Formula, Symmetry, Functional, Remark, Result
Cs2MoOF5, "I4mm, no. 107", PET-OMat-S+D3(BJ) (machine-learned potential), -, unit cell volume (Z = 2) 391.3 Å³
Y6Pb3O2, I4/mmm, LDA, -, unit cell volume 513.7 Å³; number of formula units Z 2
AlB2-type MnB2, -, r2SCAN, -, unit cell volume 23.62 Å³; number of formula units Z 1
SrAlO3, "Pm-3m, no. 221", PET-OMat-S (machine-learned potential), -, unit cell volume 56.45 Å³; number of atoms in the cell 5; volume per atom 11.29 Å³
Fr4Br3I, "Cmmm, no. 65", r2SCAN+SOC, -, unit cell volume (16 atoms) 871.4 Å³; volume per atom 54.46 Å³
layered alpha-LiAlO2, -, PBE0, -, unit cell volume (hexagonal axes) 95.64 Å³; number of atoms in the cell 12
CuNi2O3, "C2/c, no. 15", r2SCAN+U, -, unit cell volume (Z = 4) 224.2 Å³
NaLuS2, R-3m, r2SCAN, -, "unit cell volume (hexagonal axes, Z = 3) 259.0 Å³; volume per atom 21.58 Å³"
ReIr4, I4/m, r2SCAN, -, unit cell volume 142.7 Å³; number of atoms in the cell 10
ZrTiSi, "P-62m, no. 189", mBEEF, -, unit cell volume 156.6 Å³; number of formula units Z 3
C4Nb5Mo3, Cm, PET-MAD-S 1.6 (machine-learned potential), -, unit cell volume (24 atoms) 323.6 Å³
Al2TeSSe, "Cc, no. 9", r2SCAN, doubtful: two programs disagree under PBEsol, unit cell volume (20 atoms) 576.6 Å³
layered LiVO2, -, PBE, -, unit cell volume (hexagonal axes) 105.8 Å³; number of atoms in the cell 12
CuBS2, Pmc21, r2SCAN+rVV10, -, unit cell volume (8 atoms) 112.0 Å³; volume per atom 14.00 Å³
β-WSi2, -, r2SCAN, -, unit cell volume 120.1 Å³; number of atoms in the cell 9
Zn4SnSiO8, "P3m1, no. 156", HSE06, -, unit cell volume (14 atoms) 162.9 Å³
Be5STe4, "R3m, no. 160", GFN1-xTB (tight binding), -, "unit cell volume (hexagonal axes, 30 atoms) 605.6 Å³; volume per atom 20.19 Å³"
Co, Fm-3m, PBEsol, -, unit cell volume (4 atoms) 41.57 Å³; volume per atom 10.39 Å³
ZrTi2C3, Immm, PBE, -, unit cell volume (12 atoms) 134.4 Å³
ZrMo2TiSi4, Pmm2, LDA, -, unit cell volume 121.2 Å³; number of atoms in the cell 8
Rh2CuGe, P4/mmm, PET-OMat-S (machine-learned potential), -, unit cell volume (4 atoms) 54.16 Å³
CrSi2, "Fddd, no. 70", revM06, -, unit cell volume (24 atoms) 274.1 Å³
SnGe2SeTe2, "Cm, no. 8", r2SCAN, -, unit cell volume (12 atoms) 339.4 Å³
β-Sn, "I41/amd, no. 141", GFN1-xTB (tight binding), -, unit cell volume (4 atoms) 88.93 Å³; volume per atom 22.23 Å³
VAu3, "Pm-3m, no. 221", r2SCAN, -, unit cell volume (Z = 1) 68.42 Å³; volume per atom 17.10 Å³
L10 AuCu, "P4/mmm, no. 123", PBEsol, -, unit cell volume 28.43 Å³; number of atoms in the cell 2
Ta4ReWTiMn, "Pmm2, no. 25", PET-OMat-S (machine-learned potential), -, unit cell volume (Z = 3) 392.8 Å³; volume per atom 16.37 Å³
Au2ClI, "Amm2, no. 38", PBE+D3(BJ), -, unit cell volume (8 atoms) 213.6 Å³; volume per atom 26.70 Å³
ZnO, "R3m, no. 160", N12, -, unit cell volume (hexagonal axes) 283.4 Å³; number of atoms in the cell 24; volume per atom 11.81 Å³
La3FeBr3, P21/m, r2SCAN+rVV10, -, unit cell volume 441.4 Å³; number of formula units Z 2
CsCl-type RhGa, -, "PET-OMATPES (a learned potential that was trained on r2SCAN), at its own relaxed structure and not DFT's", -, unit cell volume 27.16 Å³; number of formula units Z 1
Ga3As2Sb, "P3m1, no. 156", r2SCAN, -, unit cell volume (6 atoms) 148.9 Å³